Calculated properties

beta-Li2BeSiO4, conduction-band electrons / HSE06+SOC / S (900 K, doping 1e+18 cm⁻³) -563 μV K⁻¹ / S (900 K, doping 1e+19 cm⁻³) -366 μV K⁻¹ / S (900 K, doping 1e+20 cm⁻³) -179 μV K⁻¹
HfTiO4 (space group I41/a), free holes / HSE06+SOC / S (900 K, doping 1e+18 cm⁻³) 835 μV K⁻¹ / S (900 K, doping 1e+19 cm⁻³) 636 μV K⁻¹ / S (900 K, doping 1e+20 cm⁻³) 439 μV K⁻¹ / S (900 K, doping 1e+21 cm⁻³) 247 μV K⁻¹
MgZn3Te4 (space group I-42m), electrons / r²SCAN+SOC / S (900 K, doping 1e+18 cm⁻³) -454 μV K⁻¹ / S (900 K, doping 1e+19 cm⁻³) -273 μV K⁻¹ / S (900 K, doping 1e+20 cm⁻³) -155 μV K⁻¹
Ge4TeSe3 (space group R3m), free holes / HSE06+SOC / S (900 K, doping 1e+18 cm⁻³) -6 μV K⁻¹ / S (900 K, doping 1e+19 cm⁻³) 89 μV K⁻¹ / S (900 K, doping 1e+20 cm⁻³) 214 μV K⁻¹ / S (900 K, doping 1e+21 cm⁻³) 88 μV K⁻¹
KCd(NO2)3 (space group R3), free holes / HSE06+SOC / S (900 K, doping 1e+18 cm⁻³) 799 μV K⁻¹ / S (900 K, doping 1e+19 cm⁻³) 601 μV K⁻¹ / S (900 K, doping 1e+20 cm⁻³) 402 μV K⁻¹ / S (900 K, doping 1e+21 cm⁻³) 203 μV K⁻¹
BaSiO3 (space group P212121), free holes / HSE06+SOC (remark: The holes are so heavy that they may hop rather than move in bands, which the calculation assumes) / S (900 K, doping 1e+18 cm⁻³) 859 μV K⁻¹ / S (900 K, doping 1e+19 cm⁻³) 661 μV K⁻¹ / S (900 K, doping 1e+20 cm⁻³) 462 μV K⁻¹ / S (900 K, doping 1e+21 cm⁻³) 264 μV K⁻¹
double perovskite Ca3TeO6, conduction-band electrons / r²SCAN+SOC / S (900 K, doping 1e+18 cm⁻³) -646 μV K⁻¹ / S (900 K, doping 1e+19 cm⁻³) -449 μV K⁻¹ / S (900 K, doping 1e+20 cm⁻³) -264 μV K⁻¹ / S (900 K, doping 1e+21 cm⁻³) -126 μV K⁻¹
Sr2WO5 (space group C2/c), free holes / HSE06+SOC / S (900 K, doping 1e+18 cm⁻³) 752 μV K⁻¹ / S (900 K, doping 1e+19 cm⁻³) 554 μV K⁻¹ / S (900 K, doping 1e+20 cm⁻³) 357 μV K⁻¹ / S (900 K, doping 1e+21 cm⁻³) 172 μV K⁻¹
ThSiS (space group I4/mmm), electrons / r²SCAN+SOC (remark: The undoped crystal's own electrons and holes change the coefficient by 10 μV/K or more up to 10²¹ per cm³ at 300 K, up to 10²¹ at 600 K and up to 10²¹ at 900 K, and the second set's often at heavier doping and lower temperature too. Those values, of which some even have their sign reversed, hang on the overlap, and on giving electrons and holes the same relaxation time. r2SCAN can close a real gap. HSE06 gives these bands no gap) / S (900 K, doping 1e+18 cm⁻³) 46 μV K⁻¹ / S (900 K, doping 1e+19 cm⁻³) 46 μV K⁻¹ / S (900 K, doping 1e+20 cm⁻³) 43 μV K⁻¹
Nb2FePtSn2 (space group I-42d), conduction-band electrons / r²SCAN+SOC (remark: The undoped crystal's own electrons and holes change the coefficient by 10 μV/K or more up to 10¹⁸ per cm³ at 600 K and up to 10¹⁹ at 900 K, and the second set's often at heavier doping and lower temperature too. Those values hang on the gap, and on giving electrons and holes the same relaxation time. HSE06 gives these bands a gap of 1.08 eV) / S (900 K, doping 1e+18 cm⁻³) -269 μV K⁻¹ / S (900 K, doping 1e+19 cm⁻³) -362 μV K⁻¹ / S (900 K, doping 1e+20 cm⁻³) -230 μV K⁻¹ / S (900 K, doping 1e+21 cm⁻³) -90 μV K⁻¹
BaLaAgTe2Se (space group Cmcm), holes / r²SCAN+SOC / S (900 K, doping 1e+18 cm⁻³) 646 μV K⁻¹ / S (900 K, doping 1e+19 cm⁻³) 452 μV K⁻¹ / S (900 K, doping 1e+20 cm⁻³) 260 μV K⁻¹ / S (900 K, doping 1e+21 cm⁻³) 101 μV K⁻¹
BaSi6ON8 (space group Imm2), conduction-band electrons / HSE06+SOC / S (900 K, doping 1e+18 cm⁻³) -760 μV K⁻¹ / S (900 K, doping 1e+19 cm⁻³) -562 μV K⁻¹ / S (900 K, doping 1e+20 cm⁻³) -364 μV K⁻¹ / S (900 K, doping 1e+21 cm⁻³) -172 μV K⁻¹
K2PbP4O12 (space group I-4), free holes / HSE06+SOC / S (900 K, doping 1e+18 cm⁻³) 702 μV K⁻¹ / S (900 K, doping 1e+19 cm⁻³) 504 μV K⁻¹ / S (900 K, doping 1e+20 cm⁻³) 308 μV K⁻¹ / S (900 K, doping 1e+21 cm⁻³) 126 μV K⁻¹
PrAuGe (space group P63mc), electrons / HSE / S (900 K, doping 1e+18 cm⁻³) -13 μV K⁻¹ / S (900 K, doping 1e+19 cm⁻³) -13 μV K⁻¹ / S (900 K, doping 1e+20 cm⁻³) -15 μV K⁻¹ / S (900 K, doping 1e+21 cm⁻³) -34 μV K⁻¹
CaWON2 (space group P1), free holes / r²SCAN+SOC (remark: The undoped crystal's own electrons and holes change the coefficient by 10 μV/K or more up to 10¹⁸ per cm³ at 900 K, and the second set's often at heavier doping and lower temperature too. Those values hang on the gap, and on giving electrons and holes the same relaxation time. r2SCAN usually makes a gap too narrow. HSE06 gives these bands a gap of 1.62 eV) / S (900 K, doping 1e+18 cm⁻³) 504 μV K⁻¹ / S (900 K, doping 1e+19 cm⁻³) 507 μV K⁻¹ / S (900 K, doping 1e+20 cm⁻³) 312 μV K⁻¹ / S (900 K, doping 1e+21 cm⁻³) 122 μV K⁻¹
Hg5Te4Se (space group R3m), conduction-band electrons / HSE06+SOC / S (900 K, doping 1e+18 cm⁻³) -48 μV K⁻¹ / S (900 K, doping 1e+19 cm⁻³) -75 μV K⁻¹ / S (900 K, doping 1e+20 cm⁻³) -63 μV K⁻¹